Calculated properties

Crystal	Space group	Theory	Cell volume V (6 atoms) [Å³]	Volume per atom [Å³]
TaZr2CGe2	P3m1	PET-OMAD-S (machine-learned potential)	112.9	18.82